Simulation summary

When a neutral Sb-site vacancy in ordered Ga0.5Al0.5Sb [I-42d] (μ_Sb at the Sb-rich limit) is calculated with r2SCAN+rVV10, the formation enthalpy is 3.70 eV. When a neutral Ni-site vacancy in Co2 Ga3 Ni1 [P-3m1] (μ_Ni at the Ni-rich limit) is calculated with r2SCAN, the formation enthalpy is 0.85 eV. When a neutral Ag-site vacancy (site 4 of 4) in Ag1 Al1 [I4mm] (24-site supercell, μ_Al at the Al-rich limit) is calculated with mBEEF (remark: doubtful: it includes the strain energy of another functional's geometry), the formation enthalpy is 0.54 eV. We ran PET-OMAD-S (machine-learned potential) on a neutral Rh-site vacancy in Hf1 Rh1 Sc1 Zn1 [F-43m] (32-atom supercell, referenced to the pure elements) and found that its formation enthalpy is 2.85 eV. When a neutral Te vacancy in Sc5Sb4Te [Immm] (Te-rich) is calculated with r2SCAN+rVV10, the formation enthalpy is 4.05 eV. We ran r2SCAN on a neutral Mn-site vacancy in half-Heusler MnPtSn (μ_Mn at the Mn-rich limit) and found that its formation enthalpy is 1.77 eV. When neutral Cu on the Zr site in Au1 Cu4 Zr1 [F-43m] (24-atom supercell, referenced to the pure elements) is calculated with HSE06 (remark: doubtful: it includes the strain energy of another functional's geometry), the formation enthalpy is 2.19 eV. When a neutral native Co interstitial in Ba1 Co1 O8 S2 [C2/m] (36-atom supercell, referenced to the pure elements) is calculated with PBEsol, the formation enthalpy is 3.28 eV.